Computed values

According to r2SCAN, ordered Hf0.5Zr0.5TiSb [I4mm, No. 107] has a heat of formation of -0.66 eV per atom. At the PET-OMAD-S+D3(BJ) (machine-learned potential) level, ZnK4Sb2 [R-3m, No. 166] (under biaxial strain of +2% in the (10-10) plane) (remark: without LO-TO splitting) shows a maximum zone-center phonon frequency (no LO-TO splitting) of 287 1/cm. According to r2SCAN, Pt2Pd2Fe [I4/mmm, No. 139] has an average Bader charge of Fe of 0.87 e, an average Bader charge of Pd of 0.02 e and an average Bader charge of Pt of -0.46 e. According to r2SCAN, PtRu3Y2Si4 [P-4m2, No. 115] has a K0 of 165 GPa.